DFT results

r²SCAN shifted to the HSE06 gap run on RaU2O7 (#141) finished: index of refraction at 589 nm for light polarized perpendicular to the c-axis = 2.17, c-axis refractive index at 589 nm = 1.90
r²SCAN+rVV10 shifted to the HSE06 gap run on ZrSiTe4 (Cmc21) finished: refractive index at 589 nm for light polarized along a = 3.99, index of refraction for b-polarized light (589 nm) = 3.85, c-axis refractive index at 589 nm = 4.35